r2SCAN+rVV10 fit to orders, Monte Carlo run on orthorhombic chromium thiobromide (space group Pmmn) finished: Curie temperature from energy mapping = 172 K; vs expt.: CrSBr (Pmmn): Curie temperature 146.5 K (monolayer, temperature-dependent SHG)
r2SCAN+rVV10 with HSE06 band edges run on SnSb2Te4/TiNBr bilayer (remark: unreliable, as it has next to no gap; this method failed a lab check: barrier for holes) finished: Ev(TiNBr) - Ev(SnSb2Te4) = -1.26 eV